Calculated properties

## BaAl2GaSi in I4mm, #107
PBEsol results
unit cell volume (Z = 2): 212.6 Å³

## Sc2Se3 in R-3m, #166
r2SCAN+D3(BJ) results
unit-cell volume (hexagonal axes, Z = 3): 359.7 Å³
volume per atom: 23.98 Å³

## RbSnAs in R3m, #160
MS2 results
cell volume V (hexagonal axes, 9 atoms): 302.1 Å³

## LaPt4Al3 in R-3m, #166
r²SCAN results
unit cell volume (hexagonal axes): 424.9 Å³
number of formula units Z: 3

## Sr4P2ClBr in P2/m, #10
r²SCAN results
cell volume V: 248.5 Å³
number of formula units Z: 1

## SrPt3Sn2 in P6/mmm
r²SCAN results
cell volume (6 atoms): 127.7 Å³
volume per atom: 21.29 Å³

## Ti3NbPd2 in P4/mmm, #123
HSE06 results
unit cell volume: 96.67 Å³
number of atoms in the cell: 6
volume per atom: 16.11 Å³

## CuHg(SeO3)2 in P21/c, #14
r2SCAN+D4 results
unit cell volume: 579.2 Å³
number of formula units Z: 4

## ordered In0.5Al0.5As0.5Sb0.5 in P3m1, #156
PET-OMat-S (machine-learned potential) results
volume of the unit cell (4 atoms): 119.4 Å³
volume per atom: 29.86 Å³

## double perovskite Ba2LuTaO6
MACE-MPA-0+D3(BJ) (machine-learned potential) results
cell volume (40 atoms): 590.9 Å³

## HBO2 in P212121, #19
r²SCAN results
unit cell volume (Z = 4): 112.6 Å³
volume per atom: 7.040 Å³

## Tl2FeF6 in P-1, #2
r2SCAN+U results
unit-cell volume (Z = 2): 281.3 Å³

## Pb2MgSSe2 in I4mm, #107
PET-OMAD-S (machine-learned potential) results
unit cell volume: 301.1 Å³
number of formula units Z: 2

## SrCo2Sn2 in I4/mmm, #139
r²SCAN results
unit cell volume: 209.3 Å³
number of formula units Z: 2
volume per atom: 20.93 Å³

## MgZn3Se4 in Cm
PET-OMAD-S (machine-learned potential) results
volume of the conventional unit cell: 372.7 Å³
number of formula units Z: 2

## NiAu2 in Cmcm, #63
TM results
cell volume (Z = 4): 178.7 Å³

## SrGeN2 in I-42d, #122
TM results
unit cell volume: 227.7 Å³
number of atoms in the cell: 16

## ordered AlP0.5Sb0.5 in R-3m, #166
SevenNet-l3i5 (machine-learned potential) results
conventional cell volume (hexagonal axes, 12 atoms): 235.1 Å³

## PtPd2Ni4 in R3m, #160
MACE-MPA-0 (machine-learned potential) results
volume of the conventional unit cell (hexagonal axes): 276.2 Å³
number of atoms in the cell: 21

## CrRuF8 in P-1, #2
r2SCAN+rVV10 results
unit cell volume: 118.6 Å³
number of atoms in the cell: 10

## GdFeTeO6 in P-31c, #163
r2SCAN+U results
conventional cell volume: 229.7 Å³
number of atoms in the cell: 18
volume per atom: 12.76 Å³

## Be5Hf in P6/mmm, #191
vdW-DF-cx results
cell volume (6 atoms): 61.16 Å³
volume per atom: 10.19 Å³

## BaCu2O2 in I41/amd, #141
PBE results
conventional cell volume (Z = 4): 339.6 Å³

## VRuNiPt in Pmmm, #47
MACE-MPA-0 (machine-learned potential) results
cell volume V: 53.28 Å³
number of formula units Z: 1
volume per atom: 13.32 Å³

## Sr2PdCdO4 in P4/mmm, #123
SevenNet-0 (machine-learned potential) results
cell volume: 148.6 Å³
number of atoms in the cell: 8
volume per atom: 18.58 Å³

## Ti3Fe2Co4GaGe2 in P3m1, #156
r²SCAN results
volume of the conventional unit cell: 147.0 Å³
number of formula units Z: 1

## LiCaBO3 in P63/m, #176
r²SCAN results
unit cell volume: 136.6 Å³
number of atoms in the cell: 12

## BaTa10Ru8 in P4/mmm, #123
r²SCAN results
cell volume: 354.5 Å³
number of formula units Z: 1

## Ba2SrW2O9 in R-3m, #166
PBEsol results
unit-cell volume (hexagonal axes): 568.8 Å³
number of formula units Z: 3

## TlDySe2 in R-3m, #166
r2SCAN+rVV10 results
volume of the unit cell (hexagonal axes, Z = 3): 340.4 Å³

## anhydrite II (CaSO4)
LDA results
conventional cell volume: 287.4 Å³
number of atoms in the cell: 24

## Ba2LaCu2TaO8 in P4/mmm, #123
r²SCAN results
volume of the conventional unit cell: 190.3 Å³
number of formula units Z: 1